Computed values

Measurements on UO3 (γ) find a formation enthalpy of -1223.8 kJ/mol, or -3.171 eV/atom (298.15 K). hybrid DFT (HSE06) gives uranyl oxide (space group P4/mbm, no. 127) a formation enthalpy of -3.28 eV/atom.